Compound & Symmetry & Functional & Lowest zone-center optical phonon frequency (negative if imaginary) [cm⁻¹] \\
\hline
Sr2AgMg & Amm2 & r2SCAN & 68.34 \\